SevenNet-l3i5 (machine-learned potential) gives MoVN2 in Pmm2, orthorhombic a unit-cell volume (4 atoms) of 37.94 Å³.
DFT-PBE predicts that ScIn3N4 in Pm-3m, cubic has a unit cell volume of 103.4 Å³ and a number of atoms in the cell of 8.
SCAN+rVV10 gives germanium ditelluride in P-3m1, trigonal a volume of the unit cell of 79.95 Å³ and a number of atoms in the cell of 3.
BEEF-vdW gives Zn3STe2 in Imm2, orthorhombic a unit-cell volume of 319.8 Å³ and a number of atoms in the cell of 12.
DFT-PBEsol gives lithium metaarsenate in R-3c, rhombohedral a cell volume (hexagonal axes) of 330.1 Å³ and a number of formula units Z of 6.
MACE-MPA-0 (machine-learned potential) predicts that CuPdAgIn in F-43m, cubic has a unit-cell volume of 265.8 Å³, a number of formula units Z of 4 and a volume per atom of 16.61 Å³.
DFT-PBE predicts that ZrNi in Pm-3m has a unit-cell volume of 32.97 Å³ and a number of formula units Z of 1.
DFT (r2SCAN) gives Zn15Ge16SbP32 in I-4 a unit-cell volume (128 atoms) of 2591 Å³.
r²SCAN+rVV10 gives K5(CN2)2Br in I4/mmm, tetragonal a unit cell volume (Z = 2) of 470.4 Å³ and a volume per atom of 19.60 Å³.
hybrid DFT (HSE06) gives BiSb2Te3 in P-3m1 a cell volume V (12 atoms) of 407.6 Å³.
r²SCAN+D3(BJ)+SOC gives BaSr2Te3 in C2/c, monoclinic a volume of the unit cell of 937.7 Å³, a number of atoms in the cell of 24 and a volume per atom of 39.07 Å³.
DFT (r2SCAN) predicts that La2Rh2Ge in C2/c, monoclinic has a volume of the conventional unit cell of 437.0 Å³ and a number of atoms in the cell of 20.
r²SCAN+U predicts that HfV9O25 in P-1, triclinic has a unit cell volume (Z = 2) of 885.5 Å³.
hybrid DFT (HSE06) gives PbSnF6 in R-3, rhombohedral a conventional cell volume (hexagonal axes, Z = 3) of 337.9 Å³.
MACE-MPA-0 (machine-learned potential) gives In2Ga2PSb3 in Amm2, orthorhombic a volume of the unit cell of 488.1 Å³ and a number of atoms in the cell of 16.
r²SCANh gives cubic lanthanum dihydride a volume of the unit cell of 181.9 Å³, a number of atoms in the cell of 12 and a volume per atom of 15.16 Å³.
mBEEF predicts that Ruddlesden-Popper strontium orthotitanate in I4/mmm, tetragonal has a cell volume V (Z = 2) of 192.8 Å³ and a volume per atom of 13.77 Å³.
DFT (r2SCAN) predicts that SrHo2PdO5 in P4/mbm, tetragonal has a unit cell volume of 238.3 Å³ and a number of atoms in the cell of 18.
r²SCAN+U gives Li5Co2F12 in P312, trigonal a unit-cell volume of 180.3 Å³ and a number of atoms in the cell of 19.
SCAN+rVV10 gives β-PbO2 in P42/mnm a unit cell volume of 84.00 Å³ and a number of formula units Z of 2.
DFT-PBE predicts that rutile stannic oxide has a unit cell volume of 75.52 Å³, a number of atoms in the cell of 6 and a volume per atom of 12.59 Å³.
r²SCAN+rVV10 gives Mg4ZnS5 in P3m1 a volume of the unit cell of 180.9 Å³ and a number of formula units Z of 1.
revTPSS gives MnPt in P4/mmm a cell volume (Z = 1) of 28.26 Å³.
RPBE predicts that TaNbC in P3m1 has a conventional cell volume (9 atoms) of 128.2 Å³.